Crystal	Symmetry	Theory	Result
orthorhombic GeS	Pnma	r2SCAN+rVV10	conventional cell volume (8 atoms) 169.4 Å³
tetragonal Lu2PdAg	P4/mmm	MACE-MPA-0 (machine-learned potential)	conventional cell volume 86.43 Å³; number of atoms in the cell 4; volume per atom 21.61 Å³